## high-pressure δ-V2O5
DFT (r2SCAN) results
static permittivity: 92.7
observed: V2O5 (Pmmn): static permittivity = 13.8

## vacancy-ordered double perovskite Cs2SnCl6
DFT-PBEsol results
static permittivity: 6.1

## LuAg3Sc2S6 [P-31m]
r2SCAN+rVV10 results
static permittivity: 23.1

## cubic HfO2 [Fm-3m]
DFT-PBEsol results
static permittivity: 33.8
observed: static permittivity = 22 (single crystal, 298 K, stabilized with 15% yttria)

## K2(IO3)(NO3) [R3]
DFT (r2SCAN) results
static permittivity: 6.0

## CsZnAlF6 [Imma]
DFT (r2SCAN) results
static permittivity: 8.0

## luzonite Ga3AlAs4 [P-43m]
DFT (r2SCAN) results
remark: doubtful
static permittivity: 12.6

## BiSbSe2S [R3m]
r2SCAN+rVV10 results
static permittivity: 84.5